{"formula": "zinc sulfide ZnS", "sg": "F-43m, cubic", "xc": "DFT (r2SCAN)", "remark": "a coarse k-mesh leaves it low", "electronic permittivity": 5.4, "experiment": "electronic permittivity = 5.2 (sphalerite)"}
{"formula": "ordered ZnSnSb0.5As1.5", "sg": "C2, monoclinic", "case": "conduction-band electrons", "xc": "r2SCAN + SOC", "remark": "The undoped crystal's own electrons and holes change the coefficient by 10 μV/K or more up to 10¹⁸ per cm³ at 600 K and up to 10¹⁹ at 900 K, and the second set's often at heavier doping and lower temperature too. Those values hang on the gap, and on giving electrons and holes the same relaxation time. r2SCAN usually makes a gap too narrow. HSE06 gives these bands a gap of 0.46 eV", "Seebeck coefficient at 300 K (doping 1e+18 per cm³) [μV/K]": -79, "Seebeck coefficient at 300 K (doping 1e+19 per cm³) [μV/K]": -57}
{"formula": "potassium sodium gallium bromide K2Na3GaBr6", "sg": "C2/m, monoclinic", "xc": "r2SCAN+rVV10", "volume [Å³/atom]": 29.3}
{"formula": "CrSO4·3H2O", "sg": "Cc, monoclinic", "xc": "r2SCAN+U", "electron mass (at 2° from c) [m_e]": 5.3}
{"formula": "SrScSi4N7", "sg": "P63mc", "case": "at 600 K", "xc": "DFT (r2SCAN)", "cubic forces at classical thermal displacements percent of harmonic": 17, "four phonon percent of heat carrying phonons scattering": 13, "tunnelling percent of conductivity": 11}
{"formula": "lithium bismuth manganese fluoride LiBiMnF6", "sg": "P-31c, trigonal", "xc": "r2SCAN+U", "energy above hull [meV/atom]": 33, "density [g/cm³]": 5.28, "formation energy with spin-orbit coupling [eV/atom]": -2.760}
{"formula": "RbTl2TaTe4", "sg": "I222", "xc": "r2SCAN+rVV10", "formation energy [eV/atom]": -0.48}
{"formula": "lanthanum cobalt arsenide LaCo2As2", "sg": "I4/mmm, tetragonal", "xc": "DFT (r2SCAN)", "bulk modulus [GPa]": 100}
{"formula": "calcium nickel arsenide CaNi2As2", "sg": "P4/nmm, tetragonal", "xc": "DFT (r2SCAN)", "resistivity times mean free path along worst axis [×10⁻¹⁶ Ω m²]": 22.3}
{"formula": "sodium thallium indium bromide Na3TlIn2Br6", "sg": "C2/m, monoclinic", "xc": "r2SCAN+rVV10", "energy above hull [meV/atom]": 43, "cohesive energy [eV/atom]": 2.92, "density [g/cm³]": 4.49, "formation energy with spin-orbit coupling [eV/atom]": -1.244}
{"formula": "tetradymite-type Bi2Te2Se", "sg": "R-3m, rhombohedral", "case": "holes", "xc": "r2SCAN + SOC", "remark": "The undoped crystal's own electrons and holes change the coefficient by 10 μV/K or more up to 10¹⁸ per cm³ at 300 K, up to 10¹⁹ at 600 K and up to 10²⁰ at 900 K, and the second set's often at heavier doping and lower temperature too. Those values, of which some even have their sign reversed, hang on the gap, and on giving electrons and holes the same relaxation time. r2SCAN usually makes a gap too narrow. HSE06 gives these bands a gap of 0.27 eV", "Seebeck coefficient at 900 K (doping 1e+19 per cm³) [μV/K]": 43, "Seebeck coefficient at 900 K (doping 1e+20 per cm³) [μV/K]": 229, "Seebeck coefficient at 900 K (doping 1e+21 per cm³) [μV/K]": 126}
{"formula": "Ba4SrS5", "sg": "Immm", "case": "at 300 K", "xc": "r2SCAN+rVV10", "lattice thermal conductivity [W/(m K)]": 5.0, "isotopically pure lattice thermal conductivity [W/(m K)]": 5.0, "lattice thermal conductivity in 100 nm grains [W/(m K)]": 2.7, "lattice thermal diffusivity [mm²/s]": 4.0, "isochoric heat capacity [MJ/(m³ K)]": 1.26, "heat capacity weighted anharmonic linewidth percent of frequency": 2.3}
{"formula": "Fe5RhIr2 intermetallic", "sg": "I4/mmm, tetragonal", "xc": "DFT (r2SCAN)", "resistivity times mean free path along worst axis [×10⁻¹⁶ Ω m²]": 18.5, "spin polarisation of current [%]": 77}
{"formula": "Rb2ZnGeTe4", "sg": "I-42m, tetragonal", "xc": "PBE0", "calculated band gap [eV]": 2.05}
{"formula": "Tl3Bi(AsO4)2", "sg": "P-3m1, trigonal", "xc": "DFT (r2SCAN)", "energy above hull [meV/atom]": 58, "cohesive energy [eV/atom]": 3.88, "density [g/cm³]": 7.50, "formation energy with spin-orbit coupling [eV/atom]": -1.152}
{"formula": "LiPt2Ag2 intermetallic", "sg": "P6_3/mmc, hexagonal", "xc": "DFT (r2SCAN)", "formation energy [eV/atom]": -0.28}
{"formula": "ordered Ta1.5Nb0.5CAs", "sg": "P3m1, trigonal", "xc": "DFT (r2SCAN)", "formation energy [eV/atom]": -0.69}
{"formula": "calcium rhodium iridium oxide CaRhIrO6", "sg": "P-31c, trigonal", "xc": "DFT (r2SCAN)", "shear modulus [GPa]": 47.8, "Young's modulus [GPa]": 125, "Poisson ratio": 0.31, "density [g/cm³]": 6.24, "hydrostatic bulk modulus [GPa]": 97.3, "universal anisotropy index": 0.72}
{"formula": "C26H38CuN4O8", "sg": "P1, triclinic", "xc": "r2SCAN+rVV10", "bulk modulus [GPa]": 14}
{"formula": "Ba5SeS4", "sg": "Immm, orthorhombic", "xc": "r2SCAN and r2SCAN+rVV10", "electronic permittivity": 4.49, "ionic permittivity": 8.13, "refractive index": 2.12, "birefringence": 0.000, "reflectance below the gap": 0.129, "electronic polarisability [Å³ per formula unit]": 42.8}
{"formula": "Au3AlSn intermetallic", "sg": "C2/m, monoclinic", "xc": "DFT (r2SCAN)", "mean Bader basin volume (Au) [Å³]": 26.0, "mean Bader basin volume (Al) [Å³]": 7.1, "mean Bader basin volume (Sn) [Å³]": 20.8}
{"formula": "Rb2AgVS4", "sg": "Fddd", "case": "on the r2SCAN+rVV10 structure", "xc": "r2SCANh", "calculated band gap [eV]": 2.24}
{"formula": "TaAgAl2", "sg": "P4/mmm", "xc": "DFT (r2SCAN)", "bulk modulus [GPa]": 147}
{"formula": "RuRh4", "sg": "R-3m", "xc": "DFT (r2SCAN)", "elastic constant (C11) [GPa]": 557, "elastic constant (C12) [GPa]": 179, "elastic constant (C13) [GPa]": 149, "elastic constant (C33) [GPa]": 574, "elastic constant (C44) [GPa]": 151, "elastic constant (C14) [GPa]": -35.7}